| compound | space group | functional | result |
|---|---|---|---|
| rhombohedral Na4Sc3VO8 | R-3m | r²SCAN+U | convex hull distance ΔE_hull 12 meV/atom; crystal density 3.71 g/cm3 |
| monoclinic K2Tl3InBr6 | C2/m | r²SCAN+rVV10 | density of states effective mass for electrons 0.93 m_e; effective density of states in the conduction band at 300 K 2.2e+19 cm⁻³; energy of the next conduction band above the lowest one 0.41 eV; hole effective mass mh* 0.58 m_e; hole density-of-states effective mass 1.8 m_e; effective density of states in the valence band at 300 K 6.2e+19 cm⁻³ |
| monoclinic BaSn2F6 | C2/c | r2SCAN | ΔHf -3.03 eV/atom |
| triclinic Ru3Al2Si3 | P-1 | HSE06 + spin-orbit coupling | ratio of electrical conductivity to relaxation time along the highest-conductivity axis at 300 K without doping 2.7e-05 ×10¹⁸ per Ω m s; ratio of electrical conductivity to relaxation time along the highest-conductivity axis at 600 K without doping 0.029 ×10¹⁸ per Ω m s; ratio of electrical conductivity to relaxation time along the highest-conductivity axis at 900 K without doping 0.39 ×10¹⁸ per Ω m s; second-largest eigenvalue of the σ/τ tensor at zero doping and 300 K 1.1e-05 ×10¹⁸ per Ω m s; second-largest eigenvalue of the σ/τ tensor at zero doping and 600 K 0.017 ×10¹⁸ per Ω m s; second-largest eigenvalue of the σ/τ tensor at zero doping and 900 K 0.27 ×10¹⁸ per Ω m s |